Calculated properties

r²SCAN+rVV10 run on I41/amd Sn(100) on Pnnm CrB4(001), fit 3 finished: work of separation = 2.09 J/m², shortest distance across = 2.35 Å, contact potential = -0.715 eV
r²SCAN+rVV10 run on Nb2GaC(0001) (P6_3/mmc) grown on Zn(0001) (P6_3/mmc) finished: work of separation = 3.46 J/m², shortest distance across = 2.64 Å, contact potential = 0.671 eV
r²SCAN+rVV10 run on Fe(110) coating on TaN-terminated TaN(0001) (ε-TaN structure) finished: work of separation = 3.25 J/m², work of adhesion (at most twice the metal's surface energy) = 3.25 J/m², contact angle = 82 degrees, spacing = 1.82 Å
r2SCAN meta-GGA run on RbKCd3O4 (space group #8) finished: electron mass (along b) = 0.24 m_e, electron mass (at 13° from c) = 0.25 m_e, electron mass (at 13° from the normal to the bc plane) = 0.33 m_e
r2SCAN meta-GGA run on CuAu6Al (space group I4/mmm) finished: field gradient Vzz (Cu) = -1.48 ×10²¹ V/m², field gradient's asymmetry (Cu) = 0.00, quadrupole coupling size (Cu) = 7.85 MHz, highest NQR line (Cu) = 3.93 MHz, field gradient Vzz (Al) = -0.24 ×10²¹ V/m², field gradient's asymmetry (Al) = 0.00
r2SCAN meta-GGA run on MnOsAl (space group #129), +1% uniaxial strain along [100] (remark: without LO-TO splitting) finished: highest zone-center phonon = 392 cm-1
r2SCAN meta-GGA run on SrPdIrO6 (space group #163), at 300 K finished: median speed (heat carriers along the worst direction) = 1.6 km/s, median lifetime (heat carriers along the worst direction) = 14 ps
r2SCAN meta-GGA run on Eu2FeH6 (space group #225) finished: mean on site force constant (Eu) = 86 N/m, mean on site force constant (Fe) = 383 N/m, mean on site force constant (H) = 75 N/m
r2SCAN meta-GGA run on TiTa2P (space group #63) finished: shear modulus = 95.3 GPa, Young's modulus = 246 GPa, Poisson ratio = 0.29, density = 11.3 g/cm³, hydrostatic bulk modulus = 196 GPa, universal anisotropy index = 0.27
r²SCAN with HSE06 band edges run on pabstite (BaSnSi3O9), phosphorus dopant on a silicon site (PSi), in the growth that favours it most finished: formation energy with Fermi level in mid gap = 0.11 eV
DFT (PBEsol) run on Ir2PtNi (space group #123) finished: density of states within about 0.2 eV of the Fermi level = 1.234 states/eV per atom, mean Fermi velocity = 3.672 10⁵ m/s, shear modulus (Hill average) = 149.4 GPa, Young's modulus (Hill average) = 388.3 GPa, energy relative to the I-4m2 structure = 76.71 meV/atom, Poisson's ratio (Hill average) = 0.300
r²SCAN+rVV10 run on Ba4O3 (space group #215) finished: electron effective mass = 0.37 m_e
r²SCAN+rVV10 run on Eu3GaP3 (space group #64) finished: formation energy = -1.24 eV/atom
r²SCAN+rVV10 run on Cu(111) coating on NiSi(011) (MnP structure) finished: work of separation = 2.99 J/m², work of adhesion (at most twice the metal's surface energy) = 2.99 J/m², contact angle = 52 degrees, spacing = 1.74 Å
r2SCAN meta-GGA run on BaYGa (space group #129) finished: resistivity times mean free path along worst axis = 201 ×10⁻¹⁶ Ω m²
r2SCAN meta-GGA run on Mg2VO3 (space group #71) finished: computed band gap = 2.11 eV
r2SCAN meta-GGA run on CsIO3 (space group #160) finished: distance to the next valence band = 0.46 eV
r²SCAN+rVV10 run on Ba4In7AlTe16 (space group #6) finished: volume = 37.6 Å³/atom
r²SCAN+rVV10 run on K2SrThSe4 (space group #10) finished: hole mass (along b) = 0.63 m_e, hole mass (at 8° from the normal to the bc plane) = 1.2 m_e, hole mass (at 8° from c) = 3.7 m_e
r2SCAN meta-GGA run on hatchite (TlAgPbAs2S5), (10-1) facet finished: surface energy = 0.22 J/m2
r2SCAN meta-GGA run on Hf6AgAs2 (space group #189) finished: field gradient Vzz (Ag) = 5.41 ×10²¹ V/m², field gradient's asymmetry (Ag) = 0.00, field gradient Vzz (As) = 0.23 ×10²¹ V/m², field gradient's asymmetry (As) = 0.00, quadrupole coupling size (As) = 1.74 MHz, highest NQR line (As) = 0.869 MHz
HSE06 hybrid DFT run on CaMo2O4 (space group Pmmn) finished: sizes of the largest moments within atomic spheres (Mo) = 1.56 μB
r2SCAN meta-GGA run on Ni2PdGe2 (space group #71) finished: nearest neighbours (Ni–Ge) = 2.35 Å, nearest neighbours (Pd–Ge) = 2.50 Å
PET-OMat-S (machine-learned potential) run on Cs2Te3 (space group #36), (110) facet, 6.9 Å film finished: surface energy = 0.10 J/m2